Calculated properties

Within r2SCAN+rVV10 shifted to the HSE06 gap, K3TlPa2Te6 (space group C2/m) is found to have a computed optical absorption onset relative to E_g of 0.49 eV, a photon energy at which the direct absorption coefficient reaches 10 μm⁻¹ of 2.85 eV, a direct-transition absorption coefficient α(589 nm) of 1.5 per μm and an ideal solar conversion efficiency of a 0.5 micron thick PV cell without phonon-assisted absorption of 17.3 %.

Within r2SCAN+rVV10 shifted to the HSE06 gap, K2Ag2PuSe4 (space group C2/m) is found to have a computed optical absorption onset relative to E_g of 0.38 eV, a photon energy at which the direct absorption coefficient reaches 10 μm⁻¹ of 1.24 eV, a direct-transition absorption coefficient α(589 nm) of 6.7 per μm and an ideal solar conversion efficiency of a 0.5 micron thick PV cell without phonon-assisted absorption of 19.7 %.

Within r2SCAN shifted to the HSE06 gap, RhAsO4 (space group I41md) is found to have a computed optical absorption onset relative to E_g of 1.04 eV, a photon energy at which the direct absorption coefficient reaches 10 μm⁻¹ of 2.88 eV, a direct-transition absorption coefficient α(589 nm) of 0.097 per μm and an ideal solar conversion efficiency of a 0.5 micron thick PV cell without phonon-assisted absorption of 7.9 %.

CuScSnSeS2 (space group Cmcm) was studied in r2SCAN shifted to the HSE06 gap, where its computed optical absorption onset relative to E_g equals 0.76 eV, its photon energy at which the direct absorption coefficient reaches 10 μm⁻¹ equals 2.57 eV, its direct-transition absorption coefficient α(589 nm) equals 1.4 per μm and its ideal solar conversion efficiency of a 0.5 micron thick PV cell without phonon-assisted absorption equals 12.0 %.

Rb2U3IrO12 (space group R-3m) was studied in r2SCAN shifted to the HSE06 gap, where its computed optical absorption onset relative to E_g equals 0.15 eV, its photon energy at which the direct absorption coefficient reaches 10 μm⁻¹ equals 2.23 eV, its direct-transition absorption coefficient α(589 nm) equals 0.43 per μm and its ideal solar conversion efficiency of a 0.5 micron thick PV cell without phonon-assisted absorption equals 25.3 %.

CaTaWO6 (space group P42nm) was studied in r2SCAN+U shifted to the HSE06 gap, where its computed optical absorption onset relative to E_g equals 0.16 eV, its photon energy at which the direct absorption coefficient reaches 10 μm⁻¹ equals 3.42 eV, its direct-transition absorption coefficient α(589 nm) equals 3.1 per μm and its ideal solar conversion efficiency of a 0.5 micron thick PV cell without phonon-assisted absorption equals 25.2 %.

Within r2SCAN+rVV10 shifted to the HSE06 gap, Tl3Ce2BiSe6 (space group C2/m) is found to have a computed optical absorption onset relative to E_g of 2.01 eV, a photon energy at which the direct absorption coefficient reaches 10 μm⁻¹ of 3.74 eV, a direct-transition absorption coefficient α(589 nm) of 0.00 per μm and an ideal solar conversion efficiency of a 0.5 micron thick PV cell without phonon-assisted absorption of 3.0 %.

MgNiMnO(PO4)2 (space group Pnma) was studied in r2SCAN+U shifted to the HSE06 gap, where its computed optical absorption onset relative to E_g equals 0.90 eV, its photon energy at which the direct absorption coefficient reaches 10 μm⁻¹ equals 4.26 eV, its direct-transition absorption coefficient α(589 nm) equals 0.00 per μm and its ideal solar conversion efficiency of a 0.5 micron thick PV cell without phonon-assisted absorption equals 5.0 %.

Within r2SCAN shifted to the HSE06 gap, Au2B2SeS3 (space group C2) is found to have a computed optical absorption onset relative to E_g of 0.52 eV, a photon energy at which the direct absorption coefficient reaches 10 μm⁻¹ of 3.10 eV, a direct-transition absorption coefficient α(589 nm) of 0.00 per μm and an ideal solar conversion efficiency of a 0.5 micron thick PV cell without phonon-assisted absorption of 7.0 %.

Cd4Te2SeS (space group I-42m) was studied in r2SCAN+rVV10 shifted to the HSE06 gap, where its computed optical absorption onset relative to E_g equals 0.05 eV, its photon energy at which the direct absorption coefficient reaches 10 μm⁻¹ equals 2.99 eV, its direct-transition absorption coefficient α(589 nm) equals 5.3 per μm and its ideal solar conversion efficiency of a 0.5 micron thick PV cell without phonon-assisted absorption equals 31.0 %.

Within r2SCAN shifted to the HSE06 gap, Rb2NaPbF6 (space group I4/m) is found to have a computed optical absorption onset relative to E_g of 0.26 eV, a photon energy at which the direct absorption coefficient reaches 10 μm⁻¹ of 1.54 eV, a direct-transition absorption coefficient α(589 nm) of 0.00 per μm and an ideal solar conversion efficiency of a 0.5 micron thick PV cell without phonon-assisted absorption of 6.3 %.

Within r2SCAN+rVV10 shifted to the HSE06 gap, Tl2UPu2Se6 (space group C2/m) is found to have a computed optical absorption onset relative to E_g of 0.08 eV, a photon energy at which the direct absorption coefficient reaches 10 μm⁻¹ of 2.16 eV, a direct-transition absorption coefficient α(589 nm) of 6.3 per μm and an ideal solar conversion efficiency of a 0.5 micron thick PV cell without phonon-assisted absorption of 22.6 %.

Within r2SCAN shifted to the HSE06 gap, open-framework silicon (Si24) (space group Cmcm) is found to have a computed optical absorption onset relative to E_g of 0.71 eV, a photon energy at which the direct absorption coefficient reaches 10 μm⁻¹ of 2.80 eV, a direct-transition absorption coefficient α(589 nm) of 0.72 per μm and an ideal solar conversion efficiency of a 0.5 micron thick PV cell without phonon-assisted absorption of 13.5 %.

Within r2SCAN shifted to the HSE06 gap, MgTiPd2Sb2 (space group I-42d) is found to have a computed optical absorption onset relative to E_g of 0.37 eV, a photon energy at which the direct absorption coefficient reaches 10 μm⁻¹ of 1.24 eV, a direct-transition absorption coefficient α(589 nm) of 47 per μm and an ideal solar conversion efficiency of a 0.5 micron thick PV cell without phonon-assisted absorption of 16.2 %.

BaLaMgRuO6 (space group I-4) was studied in r2SCAN shifted to the HSE06 gap, where its computed optical absorption onset relative to E_g equals 0.30 eV, its photon energy at which the direct absorption coefficient reaches 10 μm⁻¹ equals 2.99 eV, its direct-transition absorption coefficient α(589 nm) equals 0.00 per μm and its ideal solar conversion efficiency of a 0.5 micron thick PV cell without phonon-assisted absorption equals 7.0 %.

Within r2SCAN+rVV10 shifted to the HSE06 gap, C6H4BrCu2N5 (space group Cc) is found to have a computed optical absorption onset relative to E_g of 0.16 eV, a photon energy at which the direct absorption coefficient reaches 10 μm⁻¹ of 2.76 eV, a direct-transition absorption coefficient α(589 nm) of 0.00 per μm and an ideal solar conversion efficiency of a 0.5 micron thick PV cell without phonon-assisted absorption of 10.4 %.

Within r2SCAN shifted to the HSE06 gap, NaMnVSe3 (space group P21/m) is found to have a computed optical absorption onset relative to E_g of 0.36 eV, a photon energy at which the direct absorption coefficient reaches 10 μm⁻¹ of 1.15 eV, a direct-transition absorption coefficient α(589 nm) of 14 per μm and an ideal solar conversion efficiency of a 0.5 micron thick PV cell without phonon-assisted absorption of 6.7 %.

Within r2SCAN+rVV10 shifted to the HSE06 gap, HgUI6 (space group P-1) is found to have a computed optical absorption onset relative to E_g of 0.15 eV, a photon energy at which the direct absorption coefficient reaches 10 μm⁻¹ of 2.97 eV, a direct-transition absorption coefficient α(589 nm) of 0.00 per μm and an ideal solar conversion efficiency of a 0.5 micron thick PV cell without phonon-assisted absorption of 13.9 %.

Rb2K3AtO6 (space group C2/m) was studied in r2SCAN shifted to the HSE06 gap, where its computed optical absorption onset relative to E_g equals 0.50 eV, its photon energy at which the direct absorption coefficient reaches 10 μm⁻¹ equals 3.63 eV, its direct-transition absorption coefficient α(589 nm) equals 0.00 per μm and its ideal solar conversion efficiency of a 0.5 micron thick PV cell without phonon-assisted absorption equals 3.5 %.

RbCuPu2Se4 (space group Cmcm) was studied in r2SCAN+rVV10 shifted to the HSE06 gap, where its computed optical absorption onset relative to E_g equals 0.03 eV, its direct-transition absorption coefficient α(589 nm) equals 21 per μm and its ideal solar conversion efficiency of a 0.5 micron thick PV cell without phonon-assisted absorption equals 32.4 %.

NpSe2S (space group P21/m) was studied in r2SCAN+rVV10 shifted to the HSE06 gap, where its computed optical absorption onset relative to E_g equals 0.00 eV, its direct-transition absorption coefficient α(589 nm) equals 8.7 per μm and its ideal solar conversion efficiency of a 0.5 micron thick PV cell without phonon-assisted absorption equals 33.2 %.

Within r2SCAN+rVV10 shifted to the HSE06 gap, US2Br2 (space group C2/m) is found to have a computed optical absorption onset relative to E_g of 0.09 eV, a photon energy at which the direct absorption coefficient reaches 10 μm⁻¹ of 3.46 eV, a direct-transition absorption coefficient α(589 nm) of 0.00 per μm and an ideal solar conversion efficiency of a 0.5 micron thick PV cell without phonon-assisted absorption of 6.5 %.

LaAsSe3 (space group Pnma) was studied in r2SCAN shifted to the HSE06 gap, where its computed optical absorption onset relative to E_g equals 0.48 eV, its photon energy at which the direct absorption coefficient reaches 10 μm⁻¹ equals 1.61 eV, its direct-transition absorption coefficient α(589 nm) equals 29 per μm and its ideal solar conversion efficiency of a 0.5 micron thick PV cell without phonon-assisted absorption equals 16.4 %.

Within r2SCAN shifted to the HSE06 gap, BiCuSCl2 (space group Cmcm) is found to have a computed optical absorption onset relative to E_g of 0.47 eV, a photon energy at which the direct absorption coefficient reaches 10 μm⁻¹ of 2.63 eV, a direct-transition absorption coefficient α(589 nm) of 1.0 per μm and an ideal solar conversion efficiency of a 0.5 micron thick PV cell without phonon-assisted absorption of 18.1 %.